DFT results

Within r2SCAN, HoPS (space group #62) is found to have a √⟨u_a²⟩ of S at 298 K of 0.072 Å, a r.m.s. amplitude of vibration of sulfur parallel to the b axis at 298 K of 0.071 Å and an rms displacement of S along c at 298 K of 0.077 Å.

Ga₂Sr₃As₄ (space group #15) was studied in r2SCAN+rVV10, where its √⟨u_a²⟩ of Sr at 298 K equals 0.105 Å, its r.m.s. amplitude of vibration of strontium parallel to the b axis at 298 K equals 0.098 Å, its rms displacement of Sr along c at 298 K equals 0.127 Å, its √⟨u_a²⟩ of Ga at 298 K equals 0.097 Å, its r.m.s. amplitude of vibration of gallium parallel to the b axis at 298 K equals 0.092 Å and its rms displacement of Ga along c at 298 K equals 0.098 Å.

Cd2TeSe (space group I-42d) was studied in r2SCAN+rVV10, where its rms displacement of Cd along c at 298 K equals 0.152 Å, its √⟨u_⊥c²⟩ of Cd at 298 K equals 0.154 Å, its rms displacement of Te along c at 298 K equals 0.133 Å, its √⟨u_⊥c²⟩ of Te at 298 K equals 0.133 Å, its rms displacement of Se along c at 298 K equals 0.128 Å and its √⟨u_⊥c²⟩ of Se at 298 K equals 0.133 Å.

Within r2SCAN+rVV10, Al₂EuSe₄ (space group #66) is found to have a √⟨u_a²⟩ of Eu at 298 K of 0.131 Å, a r.m.s. amplitude of vibration of europium parallel to the b axis at 298 K of 0.107 Å, an rms displacement of Eu along c at 298 K of 0.105 Å, a √⟨u_a²⟩ of Al at 298 K of 0.083 Å, a r.m.s. amplitude of vibration of aluminum parallel to the b axis at 298 K of 0.108 Å and an rms displacement of Al along c at 298 K of 0.109 Å.

Within r2SCAN+rVV10, RbHf2Br9 (space group P2/c) is found to have a √⟨u_a²⟩ of Rb at 298 K of 0.233 Å, a r.m.s. amplitude of vibration of rubidium parallel to the b axis at 298 K of 0.239 Å, an rms displacement of Rb along c at 298 K of 0.227 Å, a √⟨u_a²⟩ of Hf at 298 K of 0.132 Å, a r.m.s. amplitude of vibration of hafnium parallel to the b axis at 298 K of 0.144 Å and an rms displacement of Hf along c at 298 K of 0.135 Å.

Within r2SCAN+rVV10, K2PdBrCl3 (space group Amm2) is found to have a √⟨u_a²⟩ of K at 298 K of 0.146 Å, a r.m.s. amplitude of vibration of potassium parallel to the b axis at 298 K of 0.168 Å, an rms displacement of K along c at 298 K of 0.165 Å, a √⟨u_a²⟩ of Pd at 298 K of 0.144 Å, a r.m.s. amplitude of vibration of palladium parallel to the b axis at 298 K of 0.126 Å and an rms displacement of Pd along c at 298 K of 0.132 Å.

Within r2SCAN+U, WVO₄ (space group #2) is found to have a √⟨u_a²⟩ of O at 298 K of 0.073 Å, a r.m.s. amplitude of vibration of oxygen parallel to the b axis at 298 K of 0.070 Å and an rms displacement of O along c at 298 K of 0.072 Å.

Mn6FeCo (space group P4/mmm) was studied in r2SCAN, where its rms displacement of Mn along c at 298 K equals 0.078 Å, its √⟨u_⊥c²⟩ of Mn at 298 K equals 0.070 Å, its rms displacement of Fe along c at 298 K equals 0.070 Å, its √⟨u_⊥c²⟩ of Fe at 298 K equals 0.066 Å, its rms displacement of Co along c at 298 K equals 0.072 Å and its √⟨u_⊥c²⟩ of Co at 298 K equals 0.064 Å.

Gd2S3-type Sc2O3 (space group Pnma) was studied in r2SCAN, where its √⟨u_a²⟩ of Sc at 298 K equals 0.070 Å, its r.m.s. amplitude of vibration of scandium parallel to the b axis at 298 K equals 0.061 Å, its rms displacement of Sc along c at 298 K equals 0.074 Å, its √⟨u_a²⟩ of O at 298 K equals 0.072 Å, its r.m.s. amplitude of vibration of oxygen parallel to the b axis at 298 K equals 0.072 Å and its rms displacement of O along c at 298 K equals 0.080 Å.

MgSrTe₂ (space group #166) was studied in r2SCAN+rVV10, where its rms displacement of Sr along c at 298 K equals 0.114 Å, its √⟨u_⊥c²⟩ of Sr at 298 K equals 0.108 Å, its rms displacement of Mg along c at 298 K equals 0.134 Å, its √⟨u_⊥c²⟩ of Mg at 298 K equals 0.132 Å, its rms displacement of Te along c at 298 K equals 0.100 Å and its √⟨u_⊥c²⟩ of Te at 298 K equals 0.105 Å.

Within r2SCAN, ScMgYS₄ (space group #74) is found to have a √⟨u_a²⟩ of Sc at 298 K of 0.090 Å, a r.m.s. amplitude of vibration of scandium parallel to the b axis at 298 K of 0.099 Å, an rms displacement of Sc along c at 298 K of 0.092 Å, a √⟨u_a²⟩ of S at 298 K of 0.092 Å, a r.m.s. amplitude of vibration of sulfur parallel to the b axis at 298 K of 0.096 Å and an rms displacement of S along c at 298 K of 0.094 Å.

Nd2Cu2O5 (space group Pbam) was studied in r2SCAN, where its √⟨u_a²⟩ of Nd at 298 K equals 0.083 Å, its r.m.s. amplitude of vibration of neodymium parallel to the b axis at 298 K equals 0.072 Å, its rms displacement of Nd along c at 298 K equals 0.069 Å, its √⟨u_a²⟩ of Cu at 298 K equals 0.074 Å, its r.m.s. amplitude of vibration of copper parallel to the b axis at 298 K equals 0.075 Å and its rms displacement of Cu along c at 298 K equals 0.056 Å.

SnCaSr (space group #62) was studied in r2SCAN, where its √⟨u_a²⟩ of Sn at 298 K equals 0.111 Å, its r.m.s. amplitude of vibration of tin parallel to the b axis at 298 K equals 0.102 Å and its rms displacement of Sn along c at 298 K equals 0.107 Å.

BaCaMn2O5 (space group P4/mmm) was studied in r2SCAN+U, where its rms displacement of Ba along c at 298 K equals 0.083 Å, its √⟨u_⊥c²⟩ of Ba at 298 K equals 0.068 Å, its rms displacement of Ca along c at 298 K equals 0.074 Å, its √⟨u_⊥c²⟩ of Ca at 298 K equals 0.069 Å, its rms displacement of Mn along c at 298 K equals 0.063 Å and its √⟨u_⊥c²⟩ of Mn at 298 K equals 0.054 Å.

Within r2SCAN, Sm(HCO₂)₃ (space group #160) is found to have an rms displacement of O along c at 298 K of 0.099 Å and a √⟨u_⊥c²⟩ of O at 298 K of 0.117 Å.

Hf2ZrN2 (space group R-3m) was studied in r2SCAN, where its rms displacement of Hf along c at 298 K equals 0.054 Å, its √⟨u_⊥c²⟩ of Hf at 298 K equals 0.053 Å, its rms displacement of Zr along c at 298 K equals 0.054 Å, its √⟨u_⊥c²⟩ of Zr at 298 K equals 0.051 Å, its rms displacement of N along c at 298 K equals 0.063 Å and its √⟨u_⊥c²⟩ of N at 298 K equals 0.061 Å.